{"formula": "yttrium platinum germanide YPt2Ge", "sg": "Cmcm, #63", "xc": "r2SCAN", "average Bader volume of Y [Å3]": 13.9, "average Bader volume of Pt [Å3]": 22.1, "average Bader volume of Ge [Å3]": 14.0}
{"formula": "Ca3Mg7Pd4", "sg": "C2/m", "xc": "r2SCAN", "average Bader volume of Ca [Å3]": 15.3, "average Bader volume of Mg [Å3]": 10.4, "average Bader volume of Pd [Å3]": 46.9}
{"formula": "SrMgRh", "sg": "P-62m", "xc": "r2SCAN", "average Bader volume of Sr [Å3]": 19.3, "average Bader volume of Mg [Å3]": 9.1, "average Bader volume of Rh [Å3]": 41.0}
{"formula": "MgIn2O4", "sg": "Cm", "xc": "r2SCAN", "average Bader volume of Mg [Å3]": 4.8, "average Bader volume of In [Å3]": 12.9, "average Bader volume of O [Å3]": 14.3}